First-principles data

DFT-r2SCAN gives YbS₂ (P1̄) a J_s of 0.088 T and a spin polarisation at the Fermi level of -96 %.

DFT-r2SCAN gives Sc₇PS₅ (Cmcm) a J_s of 0.036 T and a spin polarisation at the Fermi level of 2 %.